Calculated properties

r2SCAN+U gives RbHgPuCl6 (space group P-31c) a Pu-site μ_spin magnitude (incl. SOC) of 4.56 Bohr magnetons and a total spin magnetic moment with spin-orbit coupling of 4.86 μB per formula unit. r2SCAN+U gives Fr2UI6 (space group Fm-3m) a U-site μ_spin magnitude (incl. SOC) of 1.97 Bohr magnetons. r2SCAN meta-GGA gives AgAuBr2F3 (space group P-1) an Ag-site μ_spin magnitude (incl. SOC) of 0.21 Bohr magnetons. r2SCAN meta-GGA gives Nb2MnIr5 (space group Amm2) a Mn-site μ_spin magnitude (incl. SOC) of 3.47 Bohr magnetons.